[r²SCAN] trigonal N5TaTi2W2 (P3m1): volume of the unit cell (Z = 1) = 101.2 Å³
[MS-B86bl] tetragonal FeO (P42/mmc) (remark: not the ground state): volume of the unit cell = 41.39 Å³, number of formula units Z = 2, volume per atom = 10.35 Å³
[GGA-PBEsol] rock-salt LiCl (Fm-3m): volume of the unit cell = 129.6 Å³, number of atoms in the cell = 8
[SevenNet-l3i5 (machine-learned potential)] tetragonal MgNRh (P4/mmm): volume of the unit cell (Z = 1) = 37.51 Å³
[r²SCAN] orthorhombic BeGa2O4 (Pnma): volume of the unit cell = 263.2 Å³, number of formula units Z = 4
[GGA-PBEsol] trigonal ordered Mg0.5Cd0.5Te (P3m1): volume of the unit cell = 135.3 Å³, number of atoms in the cell = 4, volume per atom = 33.83 Å³
[r²SCAN] CsCl-type MnNi: volume of the unit cell = 24.91 Å³, number of formula units Z = 1, volume per atom = 12.45 Å³
[MACE-MPA-0+D3(BJ) (machine-learned potential)] trigonal IO6RhSr (P312): volume of the unit cell (9 atoms) = 129.6 Å³, volume per atom = 14.40 Å³